{"compound": "Mg4Ca3", "space_group": "No. 139", "system": "(110) surface, slab thickness = 7.9 Å", "method": "vdW-DF-cx", "work function [eV]": 2.17}